ordered CdSe<sub>0.25</sub>S<sub>0.75</sub> in Pmn2<sub>1</sub>, #31; hybrid DFT (HSE06); calculated band gap: 2.0 eV
anatase (titanium(IV) oxide), N replacing O adjacent to Y replacing Ti; DFT (r2SCAN); metastable transition level above valence band (+3/+2): 1.49 eV; metastable transition level above valence band (+2/+1): 0.97 eV; metastable transition level above valence band (+1/0): 1.93 eV; metastable transition level above valence band (0/-1): 1.56 eV; metastable transition level above valence band (-1/-2): 1.42 eV
HgBeTe2 in I-42d, electrons; HSE06 + SOC; Seebeck coefficient at 900 K (doping 1e+18 per cm³): -664 μV/K; Seebeck coefficient at 900 K (doping 1e+19 per cm³): -466 μV/K; Seebeck coefficient at 900 K (doping 1e+20 per cm³): -274 μV/K; Seebeck coefficient at 900 K (doping 1e+21 per cm³): -109 μV/K
SrY<sub>2</sub>O<sub>4</sub> (strontium yttrate) in Pnma, #62, N replacing O, Wyckoff 4c, x = 0.29, y = 0.25, z = 0.82; hybrid DFT (HSE06) (remark: further charges may be stable); emission width at 300 K (electron capture at charge 0): 0.61 eV
La<sub>2</sub>Zn<sub>2</sub>Si<sub>3</sub> in Cmcm, #63; DFT (r2SCAN); plasma frequency: 2.46 eV; rms Fermi velocity: 3.63 ×10⁵ m/s; resistivity times mean free path: 33.6 ×10⁻¹⁶ Ω m²; lowest plasma frequency: 2.27 eV; highest plasma frequency: 2.56 eV; resistivity times mean free path along best axis: 28.2 ×10⁻¹⁶ Ω m²
CaCuN in P42/mmc, electrons; HSE06 + SOC; Seebeck coefficient at 900 K (doping 1e+18 per cm³): -660 μV/K; Seebeck coefficient at 900 K (doping 1e+19 per cm³): -465 μV/K; Seebeck coefficient at 900 K (doping 1e+20 per cm³): -268 μV/K; Seebeck coefficient at 900 K (doping 1e+21 per cm³): -87 μV/K
Y<sub>6</sub>Bi<sub>3</sub>Sb<sub>2</sub>Te in C2/m, #12; r2SCAN+rVV10 (remark: metallic, and in good metals electrons carry most of the heat); bulk over shear modulus: 1.60; longitudinal sound speed: 4.08 km/s; transverse sound speed: 2.39 km/s; mean sound speed: 2.65 km/s; Debye temperature: 253 K; minimum lattice thermal conductivity: 0.51 W/(m K)
C8H9F8N4NiP in C2/c; r2SCAN+rVV10; elastic constant (C44): 6.5 GPa; elastic constant (C55): 9.8 GPa; elastic constant (C66): 39.7 GPa; elastic constant (C15): -4.5 GPa; elastic constant (C25): -1.3 GPa; elastic constant (C35): -6.6 GPa
Hf<sub>4</sub>GaC<sub>2</sub>Sb in P-6m2, #187; DFT (r2SCAN); electrons per atom (filled shells, Hf 5d): 3.0; electrons per atom (filled shells, Ga 4s): 1.2; band centre from the Fermi level (filled shells, Ga 4s): -5.99 eV; electrons per atom (filled shells, Ga 4p): 2.2; band centre from the Fermi level (filled shells, Ga 4p): -2.20 eV; electrons per atom (filled shells, C 2p): 3.3
Ca2PtSnO6 in P21/c, holes; HSE06 + SOC; highest power factor over relaxation time (300 K): 6.5 ×10¹⁰ W/(m K² s); highest power factor over relaxation time (600 K): 15 ×10¹⁰ W/(m K² s); highest power factor over relaxation time (900 K): 18 ×10¹⁰ W/(m K² s)
Pd<sub>3</sub>Be in Cmcm, #63; DFT (r2SCAN); unscreened plasma energy of free electrons: 5.40 eV; least unscreened plasma energy over polarisations: 4.67 eV; lowest plasmon: 21.91 eV; plasmonic quality −ε1/ε2 at 633 nm: 0.38; sunlight absorbed by an opaque piece: 35 %; daylight through a 10 nm film: 23 %
Sr<sub>2</sub>Ca<sub>3</sub>Mg<sub>3</sub> in Immm, #71; DFT (r2SCAN); plasma frequency: 3.22 eV; rms Fermi velocity: 4.44 ×10⁵ m/s; resistivity times mean free path: 24.2 ×10⁻¹⁶ Ω m²; lowest plasma frequency: 2.20 eV; highest plasma frequency: 4.20 eV; resistivity times mean free path along best axis: 15.8 ×10⁻¹⁶ Ω m²
C9H13ClO4 in P21; r2SCAN+rVV10; energy above hull: 193 meV/atom; cohesive energy: 4.56 eV/atom; density: 1.50 g/cm³
CsTlGe2Te3 in P213; r2SCAN+rVV10; net magnetic moment: 0.0 μB/atom
ordered ZnSiAs<sub>1.5</sub>P<sub>0.5</sub> in C2, #5, electrons in the conduction band; HSE06 + SOC; Seebeck coefficient at 600 K (doping 1e+18 per cm³): -575 μV/K; Seebeck coefficient at 600 K (doping 1e+19 per cm³): -379 μV/K; Seebeck coefficient at 600 K (doping 1e+20 per cm³): -194 μV/K; Seebeck coefficient at 600 K (doping 1e+21 per cm³): -74 μV/K
Cs<sub>3</sub>CdCl<sub>5</sub> in I4/mcm, #140, electrons in the conduction band; HSE06 + SOC; Seebeck coefficient at 600 K (doping 1e+18 per cm³): -500 μV/K; Seebeck coefficient at 600 K (doping 1e+19 per cm³): -304 μV/K; Seebeck coefficient at 600 K (doping 1e+20 per cm³): -129 μV/K